PBEsol run on TaNb5Mo6 (space group Immm, No. 71), under biaxial strain of +1.5% in the (100) plane finished: N(E) within ~0.4 eV of E_F = 0.694 states/eV per atom, E(ε) − E(0) = 6.923 meV/atom, ⟨σ_∥⟩ (tension positive) = 4.874 GPa
r2SCAN run on Sr4Cu3Si (space group Pmm2, No. 25) finished: net magnetic moment μ = 0.0 Bohr magnetons per atom
r2SCAN run on La2Pt5B (space group I4mm, No. 107) finished: V_zz(La) = 19.1 ×10²¹ V/m², quadrupole asymmetry parameter for lanthanum = 0.25, magnitude of the La quadrupole coupling constant = 95.1 MHz, highest zero-field quadrupole resonance frequency of the La nuclei = 20.2 MHz, quadrupole asymmetry parameter for boron = 0.00
r2SCAN run on Ba2Zn(BO3)2 (space group C2/m, No. 12) finished: rigidity modulus = 32.0 GPa, tensile modulus = 85.3 GPa, ν = 0.33, density ρ = 5.47 g/cm3, incompressibility K = 69.4 GPa, universal anisotropy = 3.9
r2SCAN+U run on BaNi2HfO6 (space group P1, No. 1) finished: density ρ = 7.28 g/cm3
r2SCAN run on ScMgPd2Al2 (space group P-3m1) finished: E_f = -0.7 eV/atom
r2SCAN run on TiCu3Au4 (space group Pmma, No. 51) finished: plasma energy = 3.31 eV, rms electron group velocity at E_F = 3.52 ×10⁵ m/s, ρ·λ = 17.5 ×10⁻¹⁶ Ω m², ħω_p,min = 2.94 eV, highest plasma frequency ω_p in any direction = 3.69 eV, resistivity × MFP along the best axis = 14.2 ×10⁻¹⁶ Ω m²
HSE06 run on CdIn2S2Se2 (space group C2, No. 5) finished: computed electronic band gap = 2.1 eV [measured: CdIn2S2Se2 (phase not stated): band gap = 1.95 eV (298 K)]